Computed values

According to r2SCAN+U, zircon-type ScVO4 [I41/amd] (temperature: 300) has a lattice thermal conductivity in its best direction at 300 K by the Boltzmann equation in r2SCAN+U of 3.87 W/(m K), a mean lattice thermal conductivity with one isotope of each element at 300 K by the Boltzmann equation in r2SCAN+U of 3.76 W/(m K), a share of the heat-carrying phonons' scattering that is by four-phonon collisions at 300 K by the Boltzmann equation in r2SCAN+U of 15.1 %, a free path beyond which half of the heat is carried at 300 K by the Boltzmann equation in r2SCAN+U of 3.0 nm, a lattice thermal conductivity along a at 300 K by the Boltzmann equation in r2SCAN+U of 3.87 W/(m K) and a lattice thermal conductivity along b at 300 K by the Boltzmann equation in r2SCAN+U of 3.87 W/(m K).